FeHf2Si2 (space group P4/mbm, #127) was studied in DFT-r2SCAN, where its dNN(Si–Si) equals 2.36 Å, its Fe–Si nearest-neighbor distance equals 2.48 Å and its Hf–Si nearest-neighbor distance equals 2.63 Å.
Fe_{Ni} (next to 6 Al, 2 Cu and 6 Ni) in Al5CuNi6 (space group Immm, #71) (8.33% Fe) was studied in vdW-DF-cx, where its mean density of states in a window of roughly ±0.4 eV centred on EF equals 0.546 states/eV per atom, its spin polarisation of the electronic states near the Fermi level equals -1.56 %, its M_tot per cell equals 0.723 μB and its largest on-site spin moment equals 0.577 μB.
Au3Rh3La8N (space group R-3m, #166) was studied in DFT-r2SCAN, where its density of states at the Fermi level with spin-orbit coupling equals 0.57 per eV per atom.
In5Co2Mg4 (space group P2/m, #10) was studied in DFT-r2SCAN, where its dNN(Co–Co) equals 2.29 Å, its Mg–Co nearest-neighbor distance equals 2.66 Å, its Co–In nearest-neighbor distance equals 2.79 Å and its dNN(In–In) equals 3.06 Å.